DFT results

* WHfMn2O8 (Cmmm): r2SCAN+U 1D u_rms(Mn) at 298 K 0.067 Å, 1D u_rms(Hf) at 298 K 0.076 Å, 1D u_rms(W) at 298 K 0.060 Å, 1D u_rms(O) at 298 K 0.078 Å
* NdTl (Pm-3m): r2SCAN 1D u_rms(Nd) at 298 K 0.122 Å, 1D u_rms(Tl) at 298 K 0.136 Å
* RhAuF6 (R-3): r2SCAN 1D u_rms(Au) at 298 K 0.090 Å, 1D u_rms(Rh) at 298 K 0.087 Å, 1D u_rms(F) at 298 K 0.122 Å
* Sn2CuZr (P4/nmm): r2SCAN 1D u_rms(Zr) at 298 K 0.078 Å, 1D u_rms(Cu) at 298 K 0.122 Å, 1D u_rms(Sn) at 298 K 0.093 Å
* Fe3Sr2O3S2 (Pbam): r2SCAN 1D u_rms(Sr) at 298 K 0.089 Å, 1D u_rms(Fe) at 298 K 0.106 Å, 1D u_rms(O) at 298 K 0.091 Å, 1D u_rms(S) at 298 K 0.091 Å
* Nd2CoMnO6 (P21/c): r2SCAN+U 1D u_rms(Nd) at 298 K 0.068 Å, 1D u_rms(Co) at 298 K 0.063 Å, 1D u_rms(Mn) at 298 K 0.055 Å, 1D u_rms(O) at 298 K 0.078 Å
* calcium tungsten oxide (I4_1/a): r2SCAN 1D u_rms(Ca) at 298 K 0.084 Å, 1D u_rms(W) at 298 K 0.076 Å, 1D u_rms(O) at 298 K 0.097 Å
* Pd2ZrMgSb2 (I-42d): r2SCAN 1D u_rms(Mg) at 298 K 0.099 Å, 1D u_rms(Zr) at 298 K 0.070 Å, 1D u_rms(Pd) at 298 K 0.079 Å, 1D u_rms(Sb) at 298 K 0.074 Å
* h-terbium indate: r2SCAN 1D u_rms(Tb) at 298 K 0.064 Å, 1D u_rms(In) at 298 K 0.065 Å, 1D u_rms(O) at 298 K 0.076 Å
* In6ReO12 (R-3): r2SCAN 1D u_rms(In) at 298 K 0.080 Å, 1D u_rms(Re) at 298 K 0.058 Å, 1D u_rms(O) at 298 K 0.094 Å
* cesium hexachlororhenate (Fm-3m): r2SCAN+rVV10 1D u_rms(Cs) at 298 K 0.151 Å, 1D u_rms(Re) at 298 K 0.125 Å, 1D u_rms(Cl) at 298 K 0.150 Å
* RhGaO3 (R-3): r2SCAN 1D u_rms(Ga) at 298 K 0.061 Å, 1D u_rms(Rh) at 298 K 0.049 Å, 1D u_rms(O) at 298 K 0.066 Å
* VCa5O6 (C2/m): r2SCAN+U 1D u_rms(Ca) at 298 K 0.068 Å, 1D u_rms(V) at 298 K 0.068 Å, 1D u_rms(O) at 298 K 0.075 Å
* HgNaPO4 (Cmcm): r2SCAN 1D u_rms(Na) at 298 K 0.113 Å, 1D u_rms(Hg) at 298 K 0.107 Å, 1D u_rms(P) at 298 K 0.081 Å, 1D u_rms(O) at 298 K 0.111 Å
* SnICl (Pnma): r2SCAN+rVV10 1D u_rms(Sn) at 298 K 0.164 Å, 1D u_rms(I) at 298 K 0.144 Å, 1D u_rms(Cl) at 298 K 0.143 Å
* manganese dibromide (P-3m1): r2SCAN+U+rVV10 1D u_rms(Mn) at 298 K 0.135 Å, 1D u_rms(Br) at 298 K 0.128 Å
* vasilite (Pd16S7): r2SCAN 1D u_rms(Pd) at 298 K 0.092 Å, 1D u_rms(S) at 298 K 0.093 Å
* RuBa2H6 (Fm-3m): r2SCAN 1D u_rms(Ba) at 298 K 0.101 Å, 1D u_rms(Ru) at 298 K 0.086 Å, 1D u_rms(H) at 298 K 0.164 Å
* Ba2TeF2 (I4/mmm): r2SCAN+rVV10 1D u_rms(Ba) at 298 K 0.101 Å, 1D u_rms(Te) at 298 K 0.107 Å, 1D u_rms(F) at 298 K 0.115 Å
* ZnMg2Sb2 (Ibam): r2SCAN 1D u_rms(Mg) at 298 K 0.144 Å, 1D u_rms(Zn) at 298 K 0.142 Å, 1D u_rms(Sb) at 298 K 0.124 Å
* LaGaOS2 (Pca21): r2SCAN 1D u_rms(La) at 298 K 0.077 Å, 1D u_rms(Ga) at 298 K 0.093 Å, 1D u_rms(O) at 298 K 0.085 Å, 1D u_rms(S) at 298 K 0.096 Å
* Sn2SiS4 (P2_1/c): r2SCAN+rVV10 1D u_rms(Sn) at 298 K 0.156 Å, 1D u_rms(Si) at 298 K 0.114 Å, 1D u_rms(S) at 298 K 0.131 Å
* V2CaBaO7 (Pnma): r2SCAN 1D u_rms(Ba) at 298 K 0.117 Å, 1D u_rms(Ca) at 298 K 0.110 Å, 1D u_rms(V) at 298 K 0.099 Å, 1D u_rms(O) at 298 K 0.134 Å
* ErTlSe2 (R-3m): r2SCAN+rVV10 1D u_rms(Tl) at 298 K 0.148 Å, 1D u_rms(Er) at 298 K 0.093 Å, 1D u_rms(Se) at 298 K 0.096 Å